Calculated properties

With r²SCAN+rVV10, we obtain for K2Cu2TiS4 (potassium copper titanium sulfide) [P4_2/mcm, tetragonal] a formation energy of -1.2 eV/atom.